DFT results

With r2SCAN, we obtain for Al5As3S3 (Pmm2, #25) a largest principal value of the r2SCAN BTE lattice thermal conductivity tensor at 300 K of 34.15 W/mK.